{"compound": "Ti2MnRu3", "space_group": "P4/mmm", "method": "WC", "cell volume V [Å³]": 83.01, "number of atoms in the cell": 6}
{"compound": "In2Si2O5", "space_group": "Pbcn, No. 60", "method": "DFT-HSE06", "unit-cell volume [Å³]": 632.2, "number of formula units Z": 4}